At the r2SCAN+rVV10 level, YScS2Br2 (Pmm2) shows a formation energy of -2.18 eV/atom. At the HSE06+D3(BJ) level, CrTe$_{2}$I (C2/m) shows a magnetic moment of 0.75 μB/atom. At the DFT (r2SCAN) level, VPd9Sn2 (P4/mmm) shows a mean Bader charge (V) of 1.29 e, a mean Bader charge (Pd) of -0.34 e and a mean Bader charge (Sn) of 0.87 e. At the LDA+SOC level, IrRhCdGa (F$\bar{4}$3m) shows a lowest optical phonon at the zone centre (negative if imaginary) of 144.7 cm⁻¹.